DFT results

[GGA-PBEsol] tetragonal Co₃IrNi₄ (P4/mmm): volume of the conventional unit cell (8 atoms) = 87.95 Å³